## Ca2 N2 Pt1 (I4/mmm)
DFT-r2SCAN results
cell volume V (Z = 2): 160.7 Å³

## cubic potassium bismuthide
DFT-PBEsol results
cell volume V: 622.8 Å³
number of formula units Z: 4
volume per atom: 38.92 Å³

## wurtzite zinc selenide (P6$_{3}$mc)
DFT-r2SCAN results
cell volume V: 91.04 Å³
number of atoms in the cell: 4

## Ba4 Bi2 Mg1 N2 Sr1 (Cmmm)
DFT-HSE06 results
cell volume V (20 atoms): 609.7 Å³

## Sn2Ge3C (P3m1)
DFT-r2SCAN results
cell volume V (Z = 1): 134.7 Å³
volume per atom: 22.45 Å³

## I7 S1 Ta3 (P3m1)
r2SCAN+rVV10 results
cell volume V (Z = 1): 335.7 Å³
volume per atom: 30.52 Å³

## alpha-tungsten trioxide (P4/nmm)
rev-vdW-DF2 results
cell volume V: 111.1 Å³
number of formula units Z: 2

## Au5 P1 Zn1 (P4/mmm)
PET-OMat-S (machine-learned potential) results
cell volume V: 125.2 Å³
number of atoms in the cell: 7

## La2 O5 Sr1 Zn1 (I4/mcm)
DFT-r2SCAN results
cell volume V (36 atoms): 533.4 Å³
volume per atom: 14.82 Å³

## Rb2AlInAs2O (P1)
SevenNet-l3i5 (machine-learned potential) results
cell volume V (Z = 1): 194.5 Å³

## Hf2 O8 Ti1 Zr1 (Pm)
DFT-PBEsol results
cell volume V: 132.6 Å³
number of formula units Z: 1

## Au2 I4 Rb1 Tl1 (I222)
PET-OMAD-S (machine-learned potential) results
cell volume V: 604.9 Å³
number of formula units Z: 2

## Cl6 Ge1 In1 Rb1 (P2$_{1}$)
DFT-r2SCAN results
cell volume V (36 atoms): 1176 Å³

## 2H-niobium diselenide
PBE+D3(BJ) results
cell volume V: 123.6 Å³
number of formula units Z: 2
volume per atom: 20.60 Å³

## Sc1 Zn2 (P6$_{3}$/mmc)
r2SCAN+rVV10 results
cell volume V (Z = 4): 195.9 Å³

## Au4 Mg2 Ni1 (I4/mmm)
r2SCAN+rVV10 results
cell volume V (14 atoms): 239.0 Å³

## Mg$_{2}$GeO$_{4}$ (magnesium orthogermanate) (I4/mmm)
DFT-r2SCAN results
cell volume V (14 atoms): 143.6 Å³
volume per atom: 10.26 Å³

## Hg2PBr (P3m1)
DFT-PBE results
cell volume V: 108.8 Å³
number of formula units Z: 1

## V (Pm-3n)
DFT-r2SCAN results
cell volume V (8 atoms): 108.5 Å³

## Mg4Rh3Cu (R-3m)
PET-OMat-S (machine-learned potential) results
cell volume V (hexagonal axes): 363.3 Å³
number of atoms in the cell: 24
volume per atom: 15.14 Å³

## Mo2 Ni1 Pt3 (P-6m2)
DFT-r2SCAN results
cell volume V (6 atoms): 87.49 Å³

## Ba1 I1 N1 Sr1 (P-6m2)
PET-OMat-S (machine-learned potential) results
cell volume V (8 atoms): 240.6 Å³

## Cl12 Cs4 Sn1 Ti1 (P4/mmm)
DFT-PBEsol results
cell volume V: 540.1 Å³
number of atoms in the cell: 18

## Co1 Se2 V6 (P-62m)
MACE-MPA-0 (machine-learned potential) results
cell volume V (9 atoms): 118.7 Å³

## Mg6 Sc1 Y1 (P4/mmm)
DFT-r2SCAN results
cell volume V: 193.0 Å³
number of formula units Z: 1

## Sr2TiNbO6 (P4/mmm)
DFT-PBEsol results
cell volume V: 124.3 Å³
number of atoms in the cell: 10
volume per atom: 12.43 Å³

## Al1 B1 Ba1 F2 O3 (P6$_{3}$/m)
DFT-r2SCAN results
cell volume V: 193.8 Å³
number of atoms in the cell: 16

## S4 Se1 Zn5 (I-4m2)
DFT-PBEsol results
cell volume V (20 atoms): 396.8 Å³
volume per atom: 19.84 Å³

## Al1 Mo1 Si2 Tc1 (I4mm)
DFT-r2SCAN results
cell volume V: 136.7 Å³
number of atoms in the cell: 10

## Ca1 O2 Pd1 (C2/m)
DFT-r2SCAN results
cell volume V (8 atoms): 105.0 Å³

## Mo1 P2 V1 (P3m1)
DFT-PBE results
cell volume V: 111.8 Å³
number of formula units Z: 2
volume per atom: 13.97 Å³

## Ga1 Ir1 (P2$_{1}$3)
DFT-r2SCAN results
cell volume V (8 atoms): 114.8 Å³